DFT results

Calculations on trigonal BiKS (space group P-3m1) with optB86b-vdW yield a volume of 36.7 Å³ per atom.